Computed values

Q: What does DFT (r2SCAN) give for LuRu3H8 (space group Pm-3m)?
A: The magnetization M is 0.00 μ_B/atom.

Q: What does DFT (r2SCAN) give for the Y-Fe-Cu compound YFe4Cu2 (space group P42/mnm)?
A: The magnetization M is 1.55 μ_B/atom.

Q: What does r2SCAN+rVV10 give for the cesium hafnium zirconium nitride CsHf3ZrN5 (space group R3m)?
A: The magnetization M is 0.00 μ_B/atom.

Task: estimate the DFT (r2SCAN) result for BiTh2SbN2 (space group Pccm).
Answer: magnetization M 0.00 μ_B/atom

Q: What does hybrid DFT (HSE06) give for CsRbP2H4 (space group Pm)?
A: The magnetization M is 0.00 μ_B/atom.

Q: What does r2SCAN+rVV10 give for the Ra-Ag-Pb compound Ra2Ag2Pb (space group Immm)?
A: The magnetization M is 0.00 μ_B/atom.

Task: estimate the r2SCAN+rVV10 result for the thallium copper hafnium telluride Tl2Cu2HfTe4 (space group C222).
Answer: magnetization M 0.00 μ_B/atom

Q: What does r2SCAN+D4 give for YbBrF (space group P4/nmm)?
A: The magnetization M is 0.00 μ_B/atom.

Q: What does DFT (r2SCAN) give for Li2ZnGeO4 (lithium zinc germanate) (space group I-4m2)?
A: The magnetization M is 0.00 μ_B/atom.

Q: What does DFT (r2SCAN) give for the Li-Ca-Yb-Bi compound Li2CaYbBi2 (space group P-3m1)?
A: The magnetization M is 0.00 μ_B/atom.

Q: What does r2SCAN+rVV10 give for the silver mercury gold sulfide AgHgAuS2 (space group P21/m)?
A: The magnetization M is 0.00 μ_B/atom.

Q: What does r2SCAN+rVV10 give for NbOI2 (space group C2)?
A: The magnetization M is 0.00 μ_B/atom.